crystal	symmetry	method	colour CIELAB (L*)	colour CIELAB (a*)	colour CIELAB (b*)	colour CIELAB (C*)
Au7Al	Fm-3m	r2SCAN	82	11	10	14
Ba2RhPdBi4 intermetallic	No. 38	r2SCAN+rVV10	73	3	3	4
ScMn6Ge6	P6/mmm	r2SCAN	76	6	3	6
LaPdGe (lanthanum palladium germanide)	No. 187	r2SCAN	68	6	1	6
La2PdAg2 intermetallic	No. 38	r2SCAN	74	5	7	9
TiNbVW intermetallic	No. 216	r2SCAN	79	0.00	2	2
BaPd2InSi (barium palladium indium silicide)	No. 129	r2SCAN	83	-8	21	23
Ba2PdAu intermetallic	No. 123	r2SCAN	73	2	-7	7
LaMgAu4In2 intermetallic	No. 166	r2SCAN	84	2	3	3
CaFe3Si2 (calcium iron silicide)	No. 194	r2SCAN	76	5	6	8
Ni2PtCu intermetallic	No. 119	r2SCAN	85	0.00	4	4
Pt2NiAl	P4/mmm	r2SCAN	84	-1	3	3
La3Ni3Zn intermetallic	No. 63	r2SCAN	80	-1	-1	1
Mg2Ni3Rh	P63/mmc	r2SCAN	82	0.00	1	1
VNiRuRh	Pmmm	r2SCAN	88	0.00	1	1
Ca2Ni3P4 (calcium nickel phosphide)	No. 115	r2SCAN	67	-6	0.00	6
InSb-IV	Cmcm	r2SCAN+rVV10	88	-1	-1	2
VFe2Ir intermetallic	No. 123	r2SCAN	86	-1	3	3
Zr2Ru5InSi2 (zirconium ruthenium indium silicide)	No. 127	r2SCAN	77	0.00	0.00	0.00
Ti4AlSnN2	P-6m2	r2SCAN	77	-2	2	2
Ti3ZnC2	P63/mmc	r2SCAN	70	2	-8	9
FeHC5O4	C2/m	r2SCAN	42	-1	-3	3
La2Pt3Zn6 intermetallic	No. 189	r2SCAN	82	1	7	7
La2Cu3AgGe4 (lanthanum copper silver germanide)	No. 115	r2SCAN	77	-1	1	1
Sr2GaBr (strontium gallium bromide)	No. 11	r2SCAN+rVV10	70	2	4	5
TlInS (thallium indium sulfide)	No. 11	r2SCAN+rVV10	73	0.00	7	7
FeCoNiAl intermetallic	No. 216	r2SCAN	77	7	-11	13
FeNb3S6	P6322	r2SCAN	67	-2	-3	4
AuIn5 intermetallic	No. 12	r2SCAN	94	0.00	0.00	0.00
SrAgGa intermetallic	No. 194	r2SCAN	84	2	2	2
YZrPt intermetallic	No. 62	r2SCAN	74	2	5	6
BaRhGa intermetallic	No. 198	r2SCAN	78	-2	5	5